Simulation summary

formula; space group; method; remark; result
Cs2Te3; Cmc21; r2SCAN+rVV10 and r2SCAN; signs depend on the cell's orientation; "d15 31.2 pC/N; d24 -5.3 pC/N; d31 13.1 pC/N; d32 -4.6 pC/N; d33 12.4 pC/N"
LiYMo3O8; P3m1; r2SCAN+U and HSE06; signs depend on the cell's orientation; "d15 -5.4 pC/N; d22 1.2 pC/N; d31 -0.4 pC/N; d33 1.7 pC/N"
Zn2V3O8; P1; r2SCAN+U and HSE06; signs depend on the cell's orientation; "d21 0.0 pC/N; d22 0.1 pC/N; d23 -0.2 pC/N; d24 -0.2 pC/N; d25 -1.2 pC/N; d26 -0.3 pC/N"
barium dititanate; C2; r2SCAN; signs depend on the cell's orientation; "d34 -5.8 pC/N; d36 0.1 pC/N"